DFT results

Formula & Space group & System & Functional & Result \\
\hline
Ca$_{2}$CuRuO$_{6}$ & #14 & at 300 K & DFT-r2SCAN & lattice thermal conductivity along the a axis 4.4 W/m·K; lattice thermal conductivity along [010] 4.3 W/m·K; lattice thermal conductivity along the c axis 4.7 W/m·K \\
ZnIn$_{2}$VO$_{6}$ & #1 & at 300 K & r2SCAN+U & lattice component of thermal conductivity (κ$_{l}$) 5.7 W/m·K; isotopically pure lattice thermal conductivity 5.7 W/m·K; κ$_{ph}$ with boundary scattering for 100 nm grains 3.6 W/m·K; phonon thermal diffusivity D$_{ph}$ 2.0 mm²/s; heat capacity at constant volume (C$_{v}$) 2.81 MJ/(m³ K); specific-heat-weighted anharmonic phonon linewidth in percent of frequency 2.5 \\
TlNdMo$_{2}$O$_{8}$ & #126 & at 300 K & DFT-r2SCAN & lattice thermal conductivity along the a axis 1.1 W/m·K; lattice thermal conductivity along [010] 1.1 W/m·K; lattice thermal conductivity along the c axis 1.3 W/m·K \\
BaZnCl$_{4}$ & #60 & at 300 K & r2SCAN+rVV10 & lattice thermal conductivity along the a axis 0.89 W/m·K; lattice thermal conductivity along [010] 0.58 W/m·K; lattice thermal conductivity along the c axis 0.55 W/m·K \\
ZrRhAs & F-43m & at 600 K & DFT-r2SCAN & lattice component of thermal conductivity (κ$_{l}$) 11 W/m·K; isotopically pure lattice thermal conductivity 11 W/m·K; κ$_{ph}$ with boundary scattering for 100 nm grains 8.0 W/m·K; phonon thermal diffusivity D$_{ph}$ 4.9 mm²/s; heat capacity at constant volume (C$_{v}$) 2.18 MJ/(m³ K); specific-heat-weighted anharmonic phonon linewidth in percent of frequency 0.72 \\
CsZn4P3 & P4/mmm & at 300 K & DFT-r2SCAN & lattice thermal conductivity along the a axis 2.6 W/m·K; lattice thermal conductivity along [010] 2.6 W/m·K; lattice thermal conductivity along the c axis 1.1 W/m·K \\
Gd$_{3}$BiO$_{7}$ & #2 & at 600 K & DFT-r2SCAN & lattice thermal conductivity along the a axis 1.8 W/m·K; lattice thermal conductivity along [010] 1.8 W/m·K; lattice thermal conductivity along the c axis 2.0 W/m·K \\
TiRhBi & #216 & at 300 K & DFT-r2SCAN & lattice component of thermal conductivity (κ$_{l}$) 12 W/m·K; isotopically pure lattice thermal conductivity 12 W/m·K; κ$_{ph}$ with boundary scattering for 100 nm grains 6.3 W/m·K; phonon thermal diffusivity D$_{ph}$ 6.4 mm²/s; heat capacity at constant volume (C$_{v}$) 1.94 MJ/(m³ K); specific-heat-weighted anharmonic phonon linewidth in percent of frequency 0.64 \\
Sr$_{3}$AlSb$_{3}$ & #64 & at 600 K & r2SCAN+rVV10 & lattice component of thermal conductivity (κ$_{l}$) 0.82 W/m·K; isotopically pure lattice thermal conductivity 0.82 W/m·K; κ$_{ph}$ with boundary scattering for 100 nm grains 0.67 W/m·K; phonon thermal diffusivity D$_{ph}$ 0.68 mm²/s; heat capacity at constant volume (C$_{v}$) 1.20 MJ/(m³ K); specific-heat-weighted anharmonic phonon linewidth in percent of frequency 3.2 \\
Mg$_{3}$FeSi$_{2}$O$_{8}$ & #26 & at 300 K & r2SCAN+U & lattice thermal conductivity along the a axis 8.9 W/m·K; lattice thermal conductivity along [010] 9.2 W/m·K; lattice thermal conductivity along the c axis 4.9 W/m·K \\
AgMgPt$_{2}$O$_{6}$ & #65 & at 600 K & DFT-r2SCAN & lattice thermal conductivity along the a axis 6.8 W/m·K; lattice thermal conductivity along [010] 4.6 W/m·K; lattice thermal conductivity along the c axis 12 W/m·K \\
BiInIrO6 & P-31c & at 600 K & DFT-r2SCAN & lattice thermal conductivity along the a axis 1.2 W/m·K; lattice thermal conductivity along [010] 1.2 W/m·K; lattice thermal conductivity along the c axis 1.2 W/m·K \\